First-principles data

Formula & Space group & Method & Volume of the conventional unit cell (40 atoms) [Å³] \\
\hline
PtCuLa$_2$O$_6$ & No. 11 & r²SCAN & 502.8 \\